DFT results

DFT (r2SCAN) predicts that IrTaSi (Pnma) has a cell volume V (12 atoms) of 176.0 Å³.
DFT (r2SCAN) predicts that Al₃AsSb₂ (P3̄m1) has a unit-cell volume (Z = 1) of 130.0 Å³.
SevenNet-l3i5 (machine-learned potential) predicts that LaTiGe2 (Cmcm) has a unit cell volume (16 atoms) of 353.2 Å³.
DFT (r2SCAN) predicts that Ti3Sn2N5 (C2/m) has a conventional cell volume of 250.0 Å³ and a number of formula units Z of 2.
hybrid DFT (HSE06) predicts that SnInSr (P6₃mc) has a unit cell volume (Z = 2) of 181.5 Å³.
DFT (r2SCAN) gives Al2AsSb (P-4m2) a unit-cell volume of 104.3 Å³, a number of formula units Z of 1 and a volume per atom of 26.07 Å³.
r2SCAN+D3(BJ) predicts that xenon dibromide (XeBr₂) (I4/mmm) has a volume of the unit cell (6 atoms) of 281.7 Å³.
rev-vdW-DF2 predicts that SnReTe4 (P3m1) has a volume of the unit cell of 170.0 Å³ and a number of atoms in the cell of 6.